FeCs3O5 (I4/mcm) by r²SCAN+U => unit cell volume 795.2 Å³, number of atoms in the cell 36
Ga5N4P (R3m) by DFT-r2SCAN => unit cell volume (hexagonal axes, 30 atoms) 389.0 Å³, volume per atom 12.97 Å³